Computed values

With vdW-DF2, we obtain for Y₅In (#123) a unit cell volume of 192.3 Å³, a number of atoms in the cell of 6 and a volume per atom of 32.06 Å³. With DFT (PBEsol), we obtain for Ga₂SbP (#115) a unit cell volume of 96.25 Å³ and a number of formula units Z of 1. Calculations on TiW₄ (#166) with DFT (r2SCAN) yield a unit cell volume (hexagonal axes) of 237.3 Å³, a number of atoms in the cell of 15 and a volume per atom of 15.82 Å³. Calculations on Mg₂HfZrO₆ (#123) with MACE-MPA-0 (machine-learned potential) yield a conventional cell volume of 137.8 Å³ and a number of formula units Z of 1.